Computed values

[HSE06+SOC] Ge/Si0.75Ge0.25 heterojunction, pseudomorphic on Ge(001): conduction band step from Ge to Si0.75Ge0.25 = -0.575 eV, valence band step from Si0.75Ge0.25 to Ge = 0.396 eV, calculated energy gap of Ge = 0.716 eV, calculated energy gap of Si0.75Ge0.25 = 0.537 eV
[DFT (r2SCAN)] orthorhombic BaLaGe2 in Cmcm, No. 63: shear modulus μ = 32.1 GPa, E = 77.2 GPa, Poisson's ratio = 0.20, crystal density = 5.72 g/cm3, hydrostatic bulk modulus = 41.8 GPa, Ranganathan–Ostoja-Starzewski anisotropy index = 0.43
[DFT (r2SCAN)] hexagonal CrMn6P4 in P-6m2, No. 187: worst-axis resistivity scaling figure of merit ρ_0 × λ = 31.5 ×10⁻¹⁶ Ω m², transport spin polarization P_t = 34 %
[r²SCAN+rVV10] tetragonal BeHgSn2As4 in I-42m, No. 121, (103) surface plane: surface formation energy = 0.79 J/m²
[DFT (r2SCAN)] monoclinic Ba2RhAu in P21/m, No. 11: shear modulus μ = 13.5 GPa, E = 35.8 GPa, Poisson's ratio = 0.32, crystal density = 7.77 g/cm3, hydrostatic bulk modulus = 33.2 GPa, Ranganathan–Ostoja-Starzewski anisotropy index = 0.30
[r²SCAN+rVV10] Pm-3m PbTiO3(100) on Fm-3m MgO(100): work of interfacial separation = 0.802 J/m², shortest nearest-neighbour distance across the interface = 1.89 Å, interfacial dipole energy = 0.497 eV
[DFT (PBEsol)] orthorhombic GaAl2B2As5 in Imm2, No. 44 (remark: without LO-TO splitting): top zone-centre optical mode = 604 1/cm
[r²SCAN+SOC] monoclinic KSr(NH2)3 in P21/c, No. 14: SOC-corrected r2SCAN band gap = 2.68 eV
[r²SCAN, harmonic] monoclinic BeGe20Si10N40 in Pm, No. 6: min ω_opt(Γ) (r2SCAN, < 0 if imaginary) = 96 1/cm, r2SCAN frequency of the highest-lying Γ phonon before the LO-TO correction = 1051 1/cm, r2SCAN frequency of the softest cell-doubling mode (imaginary shown as negative) = 47 1/cm, frequency of the most unstable phonon mode from r2SCAN (negative, or 0 if all modes are stable) = 0 1/cm, maximum phonon frequency (r2SCAN) = 1078 1/cm, average phonon frequency ⟨ω⟩ calculated with r2SCAN = 522 1/cm
[DFT (r2SCAN)] YAu2Ga in P63/mmc: volume-specific absorption cross-section σ_abs/V of a small sphere in H₂O (400–700 nm) = 21 μm²/μm³, volume-specific absorption cross-section σ_abs/V of a small sphere in H₂O (700–1350 nm) = 6.2 μm²/μm³
[DFT (r2SCAN)] cubic RuTeSe in P213, No. 198, temperature: 300, carriers: electrons, doping: 19: μ_e (AMSET, 300 K, second-best axis) = 458 cm² V⁻¹ s⁻¹, fraction of electron scattering due to polar phonons in the pure crystal at 300 K = 100 %, polar optical phonon scattering rate of electrons in the pure crystal at 300 K = 11.3 per ps, electron mobility at n = 10¹⁹ cm⁻³ and 300 K (AMSET) = 368 cm² V⁻¹ s⁻¹, AMSET n-type conductivity at 300 K for n = 10¹⁹ cm⁻³ = 589 S/cm, AMSET-calculated best-axis power factor (PF) at 300 K, maximized over electron concentration = 21.3 μW/(cm K²)
[HSE06+SOC] Cu4CdZnSn2S8 in P-42m: S (undoped, τ ∝ 1/DOS, 600 K) = -928 μV/K, S (undoped, τ ∝ 1/DOS, 900 K) = -609 μV/K
[DFT (r2SCAN)] trigonal ScHf11N12S6 in P31m, No. 157: enthalpy of formation = -1.95 eV per atom
[DFT (r2SCAN)] rhombohedral Na4Pm3SmS8 in R-3m, No. 166: energy above hull (E_hull) = 0.0 meV per atom, crystal density = 4.04 g/cm3
[HSE06+D3(BJ)] trigonal NbSn3S8 in P-3m1, No. 164, pressurized to 0.5 GPa: atomic volume = 21.0 Å³ per atom
[perturbation theory (r²SCAN)] orthorhombic HgBe2Te3 in Fdd2, No. 43, temperature: 900, bands: hse06, carriers: holes, doping: 19: high-frequency dielectric constant used as input to AMSET = 8.5
[DFT (r2SCAN)] chalcopyrite GaAs0.5P0.5 in I-42d, No. 122: thermal expansion contribution to the band gap temperature coefficient at 300 K = -0.13 meV/K, zero-point lattice expansion (ZPLE) contribution to the band gap ZPR = -37 meV, thermal expansion contribution to the band gap renormalization at 300 K (including zero-point expansion) = -56 meV
[DFT (r2SCAN)] Ti5Ta5W2 in C2/m, neutral Ti-on-Ta antisite (site 1 of 3), 36-atom cell (remark: doubtful: the result may have an error that comes from the set-up or the analysis): average nearest-neighbor outward relaxation at the defect site = 0.009 Å
[DFT (r2SCAN)] tetragonal YNb2Ga2 in I4/mmm, No. 139: number of 4p electrons per gallium atom in filled states = 2.3, E_F-referenced center of mass of the occupied Ga 4p partial DOS = -2.06 eV
[r²SCAN+rVV10] Cs2Rb2OI2 in I4/mmm: Rb NQCC (absolute value) = 51.4 MHz, highest-frequency Rb NQR line = 25.8 MHz, principal EFG component V_zz at the O site = -1.34 ×10²¹ V/m², asymmetry parameter of the electric field gradient at O = 0.00, O NQCC (absolute value) = 0.830 MHz, highest-frequency O NQR line = 0.249 MHz
[DFT (r2SCAN)] orthorhombic MnSn2 in Fddd, No. 70 (remark: metallic, and in good metals electrons carry most of the heat): Pugh ratio (K/G) = 1.35, longitudinal speed of sound = 3.73 km s⁻¹, transverse sound velocity = 2.27 km s⁻¹, Debye sound velocity v_D = 2.51 km s⁻¹, Debye temperature = 272 K, minimum lattice thermal conductivity = 0.61 W m-1 K-1
[DFT (r2SCAN)] trigonal ZrNb3Fe6Ga2 in P3m1, No. 156, (0001) surface plane: surface formation energy = 2.28 J/m²
[hybrid DFT (HSE06)] monoclinic MoSi2O6 in C2/c, No. 15, (100) surface plane, terminated by 2 O, with Si beneath, from the bulk band edges: conduction band minimum below the vacuum level = 4.49 eV
[DFT (r2SCAN)] orthorhombic LaPtAl4 in Cmcm, No. 63: DOS at the Fermi level (SOC included) = 0.32 per eV per atom, E_coh (SOC) = 4.68 eV per atom